compound, symmetry, case, method, result
(1 0 0)-oriented α-dimanganese silicate surface, -, -, r2SCAN, surface ionization potential (IP) 4.2 eV
(0 1 0)-oriented orthorhombic lanthanum disulphide surface, -, "S-terminated, with La beneath, from the bulk band edges", r2SCAN, surface ionization potential (IP) 5.6 eV
(0 0 1)-oriented tetragonal Mg3Hg2Se5 surface, #119, "terminated by a half layer of Hg, with Se and Hg beneath, from the bulk band edges", HSE06, surface ionization potential (IP) 5.8 eV
(01-12)-oriented rhombohedral LiZr2(AsO4)3 surface, #167, "terminated by a half layer of Li, with O beneath, from the bulk band edges", HSE06, surface ionization potential (IP) 9.3 eV
(1 1 0)-oriented orthorhombic Sr2GeS4 surface, #40, -, r2SCAN, surface ionization potential (IP) 6.3 eV
Ag2TeI6, P-31m, "sheet, 2 layers", MGGAC, surface ionization potential (IP) 6.3 eV
CdHgTe2, -, sheet, PBEsol, ionization potential (IP) 5.5 eV
(1 0 1)-oriented cupric molybdate-III surface, #2, "O-terminated, with O beneath, from the bulk band edges", r2SCAN, surface ionization potential (IP) 7.9 eV